Calculated properties

| Compound | Symmetry | Case | Functional | Remark | Result |
|---|---|---|---|---|---|
| NaCu2ThCl8 | P-1 | - | r2SCAN+rVV10 | - | nearest neighbours (Cu–Cl) 2.23 Å; nearest neighbours (Th–Cl) 2.64 Å; nearest neighbours (Na–Cl) 2.74 Å |
| orthorhombic Ag₈Sr₃ | Immm, no. 71 | - | r²SCAN | - | absorption of a small sphere in water (400 to 700 nm) 36 μm²/μm³; absorption of a small sphere in water (700 to 1350 nm) 5.4 μm²/μm³ |
| (013) orthorhombic IrNbS₄ surface | Pmn2₁, no. 31 | S termination above S, NbS (out of Nb₂S), half a plane of S, S, IrS (out of IrS₂), Nb, S and Ir₂S₂, from the bulk band edges | HSE06 | - | surface electron affinity 5.33 eV |
| NbWAl10 | P312 | - | SCAN | - | density of states within about 0.4 eV of the Fermi level 0.383 states/eV per atom |
| Fr2CrS2 | Ibam | - | r2SCAN+rVV10 | - | electron mass (along c) 3.0 m_e; electron mass (along a) 10 m_e; electron mass (along b) 28 m_e |
| cubic LaPd₃(110) deposited on γ-Sr₂GeSe₄(100), coincidence cell 2 | - | - | r2SCAN+rVV10 | - | shortest distance across 2.45 Å; interface dipole -0.112 eV |
| amorphous Cu75La25 | - | - | r²SCAN | a learned potential made the glass | harmonic heat capacity (100 K) 0.232 J/(g K); harmonic heat capacity (150 K) 0.266 J/(g K); harmonic heat capacity (200 K) 0.281 J/(g K); harmonic heat capacity (250 K) 0.289 J/(g K); harmonic heat capacity (300 K) 0.293 J/(g K); harmonic heat capacity (400 K) 0.297 J/(g K) |
| cubic ordered InAs₀.₈₇₅P₀.₁₂₅ | F-43m, no. 216 | P interstitial, in the growth that favours it most | r2SCAN+rVV10 with HSE06 band edges | - | formation energy with Fermi level in mid gap 2.48 eV |
| Sc6Te2Se | C2/m | - | r²SCAN | - | nearest neighbours (Sc–Se) 2.62 Å; nearest neighbours (Sc–Te) 2.95 Å |
| orthorhombic ordered PbZr₀.₂Ti₀.₈O₃ | Cmm2, no. 35 | Ti-on-Zr antisite, in the growth that favours it most | r2SCAN with HSE06 band edges | further charges may be stable | formation energy with Fermi level at valence band top (charge 0) 0.02 eV; formation energy with Fermi level at valence band top (charge -1) 3.36 eV |
| cubic CaO(100) deposited on cubic GaSb(110) | - | - | r2SCAN+rVV10 | - | work of separation 0.384 J/m²; shortest distance across 1.95 Å; interface dipole -2.21 eV |
| CaCu2GeSi | I4mm | - | r²SCAN | - | plasma frequency 5.94 eV; rms Fermi velocity 8.78 ×10⁵ m/s; resistivity times mean free path 12.4 ×10⁻¹⁶ Ω m²; lowest plasma frequency 5.50 eV; highest plasma frequency 6.75 eV; resistivity times mean free path along best axis 9.81 ×10⁻¹⁶ Ω m² |
| monoclinic Ag₃GeF₇ | Cm, no. 8 | - | r²SCAN | - | nearest neighbours (Ge–F) 1.78 Å; nearest neighbours (Ag–F) 2.19 Å |
| tetragonal Cu₃Zr₄As₈ | P-4m2, no. 115 | - | r²SCAN | - | states at the Fermi level per eV per atom of its element (Zr 4d) 0.66; states at the Fermi level per eV per atom of its element (Cu 3d) 0.071; states at the Fermi level per eV per atom of its element (As 4s) 0.029; states at the Fermi level per eV per atom of its element (As 4p) 0.16 |
| orthorhombic SrTeS₃ | Pnma, no. 62 | - | r2SCAN+rVV10 shifted to the HSE06 gap | - | calculated onset above band gap 0.53 eV; onset of direct absorption at 10 per μm 3.15 eV; direct absorption at 589 nm 0.00 per μm; efficiency of an ideal solar cell 0.5 μm thick by direct absorption 3.8 % |
| rhombohedral K₂EuC₂O₆ | R-3m, no. 166 | - | r²SCAN | - | magnetisation 0.50 T |